{"formula": "monoclinic Ag3AlMg", "sg": "P2_1/c", "xc": "DFT (r2SCAN)", "E_above_hull [meV/atom]": 23, "cohesive energy of the solid [eV per atom]": 2.89, "Fermi-level density of states [per eV per atom]": 0.29, "bare electronic specific heat coefficient γ [mJ/(mol K²)]": 3.45, "ρ [g/cm³]": 7.31}
{"formula": "tetragonal Au2Mg3Pt", "sg": "P4/mmm", "xc": "DFT (r2SCAN)", "E_above_hull [meV/atom]": 9, "cohesive energy of the solid [eV per atom]": 3.64, "Fermi-level density of states [per eV per atom]": 0.29, "bare electronic specific heat coefficient γ [mJ/(mol K²)]": 4.08, "ρ [g/cm³]": 10.89, "ΔH_f (incl. SOC) [eV per atom]": -0.691}
{"formula": "monoclinic CoFePd3", "sg": "P2_1/m", "xc": "DFT (r2SCAN)", "E_above_hull [meV/atom]": 62, "cohesive energy of the solid [eV per atom]": 4.41, "Fermi-level density of states [per eV per atom]": 0.60, "bare electronic specific heat coefficient γ [mJ/(mol K²)]": 7.10, "ρ [g/cm³]": 10.48}
{"formula": "tetragonal CrRh5Zn4", "sg": "P4/mmm", "xc": "DFT (r2SCAN)", "E_above_hull [meV/atom]": 17, "cohesive energy of the solid [eV per atom]": 4.05, "Fermi-level density of states [per eV per atom]": 0.53, "bare electronic specific heat coefficient γ [mJ/(mol K²)]": 12.4, "ρ [g/cm³]": 10.3}